Simulation summary

Formula, Symmetry, Method, Electronic DOS at the Fermi energy [per eV per atom]
Ba2Pd2Al, R-3m, r2SCAN+rVV10, 0.53
La8CoRh2Pd, P2/m, r²SCAN, 0.89
TiV5W6, Immm, r²SCAN, 0.95
TiV2Co, Immm, r²SCAN, 0.89
Ta5Ge3C, P63/mcm, r²SCAN, 0.31
NiCu2Sn4, C2/m, r²SCAN, 0.33
MgAu2Zn2Ga2, C2/m, r²SCAN, 0.22
CeCo2Al8, Pbam, r²SCAN, 0.39